DFT results

With r²SCAN, we obtain for Zr₆WGa₂ (P6̄2m) an energy above the hull (EAH) of 117 meV/atom, an E_coh of 5.57 eV atom⁻¹, a density of states at the Fermi level of 0.62 per eV per atom, a Sommerfeld constant without mass enhancement of 13.14 mJ/(mol K²), a volumetric mass density of 7.69 g cm⁻³ and a spin-orbit-corrected formation energy per atom of -0.255 eV atom⁻¹.
Calculations on ErSeI (Pmmn) with r2SCAN+rVV10 yield a constant-volume heat capacity at 50 K of 37.8 J/(mol K), a constant-volume heat capacity at 100 K of 59.7 J/(mol K), a constant-volume heat capacity at 200 K of 70.5 J/(mol K), a constant-volume heat capacity at 298 K of 72.9 J/(mol K), a constant-volume heat capacity at 600 K of 74.4 J/(mol K) and a constant-volume heat capacity at 1000 K of 74.7 J/(mol K).
With r²SCAN, we obtain for BiTiSbO₆ (P3̄1c) a vib. entropy (50 K) of 18.0 J/(mol K), a vib. entropy (100 K) of 53.1 J/(mol K), a vib. entropy (200 K) of 124.2 J/(mol K), a vib. entropy (298 K) of 186.3 J/(mol K), a vib. entropy (600 K) of 320.4 J/(mol K) and a vib. entropy (1000 K) of 430.2 J/(mol K).
With PBEsol+DMFT, we obtain for HfTi2N2 (C2/m) a Sommerfeld constant of 5.745 mJ/(mol K²).
Calculations on SnSi₅C₆ (Pmm2) with PET-OMAD-S (machine-learned potential) yield a softest optical mode frequency at q = 0 (negative if unstable) of 131.9 1/cm, a directionally averaged linear coefficient of thermal expansion (CTE) at 300 K of 2.787 ppm/K, a thermodynamic Grüneisen parameter γth at 300 K of 0.752, a heat capacity Cp at 300 K of 176.5 J/(mol K) and a standard entropy at 298.15 K of 131.4 J/(mol K).
Calculations on Ti₃Fe₈Al (P3m1) with r²SCAN yield an energy above the hull (EAH) of 22 meV/atom, an E_coh of 4.78 eV atom⁻¹, a density of states at the Fermi level of 0.54 per eV per atom, a Sommerfeld constant without mass enhancement of 15.4 mJ/(mol K²) and a volumetric mass density of 6.53 g cm⁻³.
Calculations on NiCo (Pmma) (under 9 GPa) with PBEsol+DMFT yield a Sommerfeld constant of 40.78 mJ/(mol K²).
With PBEsol+DMFT, we obtain for HfTaWMo (Pm) a Sommerfeld constant of 9.824 mJ/(mol K²).
With r2SCAN+rVV10, we obtain for LaBi₃ (I4/mmm) an energy above the hull (EAH) of 56 meV/atom, an E_coh of 3.58 eV atom⁻¹, a density of states at the Fermi level of 0.64 per eV per atom, a Sommerfeld constant without mass enhancement of 6.04 mJ/(mol K²), a volumetric mass density of 10.22 g cm⁻³ and a spin-orbit-corrected formation energy per atom of -0.614 eV atom⁻¹.
Calculations on Sc₃SbS (C2/c) with r²SCAN yield an energy above the hull (EAH) of 117 meV/atom, an E_coh of 4.79 eV atom⁻¹, a density of states at the Fermi level of 0.72 per eV per atom, a Sommerfeld constant without mass enhancement of 8.50 mJ/(mol K²), a volumetric mass density of 4.39 g cm⁻³ and a spin-orbit-corrected formation energy per atom of -1.271 eV atom⁻¹.
Calculations on CoIrNi2Cu2 (C2/m) with PBEsol+DMFT yield a Sommerfeld constant of 63.42 mJ/(mol K²).
With PBEsol+DMFT, we obtain for Ir₂Rh(0001) (P3̄m1) (t_film = 6.6 Å) a Sommerfeld constant of 13.011 mJ/(mol K²).
With r2SCAN+U, we obtain for Cu₃SnF₈ (C222) an energy above the hull (EAH) of 142 meV/atom, a density of states at the Fermi level of 0.33 per eV per atom, a Sommerfeld constant without mass enhancement of 9.2 mJ/(mol K²), a volumetric mass density of 4.35 g cm⁻³ and a spin-orbit-corrected formation energy per atom of -1.932 eV atom⁻¹.
Calculations on Sc₂ZrPt (Cmcm) with r²SCAN yield an energy above the hull (EAH) of 110 meV/atom, an E_coh of 5.53 eV atom⁻¹, a density of states at the Fermi level of 1.15 per eV per atom, a Sommerfeld constant without mass enhancement of 10.80 mJ/(mol K²), a volumetric mass density of 7.26 g cm⁻³ and a spin-orbit-corrected formation energy per atom of -0.674 eV atom⁻¹.
With r2SCAN+U, we obtain for Sc₂Ti₄O₉ (Cc) a vib. entropy (50 K) of 6 J/(mol K), a vib. entropy (100 K) of 39 J/(mol K), a vib. entropy (200 K) of 146 J/(mol K), a vib. entropy (298 K) of 246 J/(mol K), a vib. entropy (600 K) of 471 J/(mol K) and a vib. entropy (1000 K) of 654 J/(mol K).
Calculations on MnNi₃Rh₄ (Pmma) with r²SCAN yield an energy above the hull (EAH) of 59 meV/atom, an E_coh of 4.93 eV atom⁻¹, a density of states at the Fermi level of 1.03 per eV per atom, a Sommerfeld constant without mass enhancement of 19.52 mJ/(mol K²) and a volumetric mass density of 10.49 g cm⁻³.
Calculations on ZrFe₄Al (F4̄3m) with PBEsol, quasi-harmonic to first order, at constant pressure, with the electrons' part, if any yield a Cp at 300 K (PBEsol) of 139.8 J/(mol K).
Calculations on Bi₂ScInO₆ (R3) with r²SCAN yield a vib. entropy (50 K) of 26 J/(mol K), a vib. entropy (100 K) of 74 J/(mol K), a vib. entropy (200 K) of 168 J/(mol K), a vib. entropy (298 K) of 244 J/(mol K), a vib. entropy (600 K) of 401 J/(mol K) and a vib. entropy (1000 K) of 524 J/(mol K).
With PET-OMAD-S (machine-learned potential), we obtain for NiCu₃ (Pmmm) a softest optical mode frequency at q = 0 (negative if unstable) of 123.7 1/cm, a directionally averaged linear coefficient of thermal expansion (CTE) at 300 K of 13.96 ppm/K, a thermodynamic Grüneisen parameter γth at 300 K of 1.977, a heat capacity Cp at 300 K of 95.52 J/(mol K) and a standard entropy at 298.15 K of 121.04 J/(mol K).
With r²SCAN, we obtain for CaLaPd (I4mm) an energy above the hull (EAH) of 89 meV/atom, an E_coh of 3.86 eV atom⁻¹, a density of states at the Fermi level of 0.92 per eV per atom, a Sommerfeld constant without mass enhancement of 6.48 mJ/(mol K²) and a volumetric mass density of 5.30 g cm⁻³.
With r²SCAN, we obtain for Ac₅Am (Cmmm) an energy above the hull (EAH) of 1 meV/atom, an E_coh of 3.33 eV atom⁻¹, a density of states at the Fermi level of 1.16 per eV per atom, a Sommerfeld constant without mass enhancement of 16.38 mJ/(mol K²), a volumetric mass density of 8.56 g cm⁻³ and a spin-orbit-corrected formation energy per atom of -0.003 eV atom⁻¹.
With r²SCAN, we obtain for La₂CoNiSi₄ (Amm2) an energy above the hull (EAH) of 18 meV/atom, an E_coh of 5.25 eV atom⁻¹, a density of states at the Fermi level of 0.44 per eV per atom, a Sommerfeld constant without mass enhancement of 8.32 mJ/(mol K²) and a volumetric mass density of 5.87 g cm⁻³.
Calculations on ZrPt₇Ge₂ (I4/mmm) with r²SCAN yield an energy above the hull (EAH) of 0.0 meV/atom, an E_coh of 6.05 eV atom⁻¹, a density of states at the Fermi level of 0.25 per eV per atom, a Sommerfeld constant without mass enhancement of 5.9 mJ/(mol K²), a volumetric mass density of 16.17 g cm⁻³ and a spin-orbit-corrected formation energy per atom of -0.686 eV atom⁻¹.
With r²SCAN, we obtain for Ta5B2P (I4/mcm) an energy above the hull (EAH) of 0.0 meV/atom, an E_coh of 7.77 eV atom⁻¹, a density of states at the Fermi level of 0.17 per eV per atom, a Sommerfeld constant without mass enhancement of 3.28 mJ/(mol K²), a volumetric mass density of 14.58 g cm⁻³ and a spin-orbit-corrected formation energy per atom of -0.834 eV atom⁻¹.
Calculations on SrZn₃Sn₂ (C2/m) with r²SCAN yield an energy above the hull (EAH) of 105 meV/atom, an E_coh of 2.37 eV atom⁻¹, a density of states at the Fermi level of 0.26 per eV per atom, a Sommerfeld constant without mass enhancement of 3.72 mJ/(mol K²), a volumetric mass density of 6.10 g cm⁻³ and a spin-orbit-corrected formation energy per atom of -0.244 eV atom⁻¹.
With r²SCAN, we obtain for Ba₃Ga₂Ge₄ (C2/m) an energy above the hull (EAH) of 23 meV/atom, an E_coh of 3.65 eV atom⁻¹, a density of states at the Fermi level of 0.49 per eV per atom, a Sommerfeld constant without mass enhancement of 10.35 mJ/(mol K²) and a volumetric mass density of 5.58 g cm⁻³.
Calculations on Fe₂AlB₂ MAB phase with PBEsol+DMFT yield a Sommerfeld constant of 26.745 mJ/(mol K²).
With PBEsol+DMFT, we obtain for Ba₂ScMoO₆ (C2/m) (in the Ca₂ScMoO₆ lattice) a Sommerfeld constant of 11.45 mJ/(mol K²).
Calculations on NiIn alloyed with Au at 5 of 12 Ni positions and Sb at 2 of 12 In positions with r²SCAN (remark: it fails the test of stability) yield a volumetric change from elements to compound of -4.70 %, an enthalpy of formation from the elements of -0.1845 eV/atom and an energy above the convex hull of competing phases of 0.0557 eV/atom.
With r2SCAN+rVV10, we obtain for LiAl2(OH)6Cl (P63/mcm) a constant-volume heat capacity at 50 K of 24 J/(mol K), a constant-volume heat capacity at 100 K of 66 J/(mol K), a constant-volume heat capacity at 200 K of 155 J/(mol K), a constant-volume heat capacity at 298 K of 221 J/(mol K), a constant-volume heat capacity at 600 K of 304 J/(mol K) and a constant-volume heat capacity at 1000 K of 339 J/(mol K).
Calculations on Ba₂Pt₄CuSb₃ (P4̄m2) with r²SCAN yield an energy above the hull (EAH) of 26 meV/atom, an E_coh of 4.63 eV atom⁻¹, a density of states at the Fermi level of 0.42 per eV per atom, a Sommerfeld constant without mass enhancement of 10.0 mJ/(mol K²), a volumetric mass density of 10.65 g cm⁻³ and a spin-orbit-corrected formation energy per atom of -0.766 eV atom⁻¹.
With r²SCAN, we obtain for Ag4BiP10 (R3m) an energy above the hull (EAH) of 33 meV/atom, an E_coh of 3.19 eV atom⁻¹, a density of states at the Fermi level of 0.17 per eV per atom, a Sommerfeld constant without mass enhancement of 5.9 mJ/(mol K²), a volumetric mass density of 5.03 g cm⁻³ and a spin-orbit-corrected formation energy per atom of -0.011 eV atom⁻¹.